## rhombohedral CaPt₆Ga₁₂ (#166)
DFT-r2SCAN results
average volume per atom: 17.1 Å3/atom

## monoclinic K₃Ta₂AsSe₁₁ (#9)
DFT-HSE06 results
calculated E_g^dir: 2.10 eV

## hexagonal FeCoP (#189)
DFT-r2SCAN results
⟨V_Bader⟩(Fe): 9.6 Å3
⟨V_Bader⟩(Co): 9.8 Å3
⟨V_Bader⟩(P): 12.9 Å3

## orthorhombic WSi₂C₃ (#44), +1.5% uniaxial strain parallel to [001]
PET-OMat-S (machine-learned potential) results
minimum optical phonon frequency ω_min at the Γ point (imaginary modes negative): 149.2 cm-1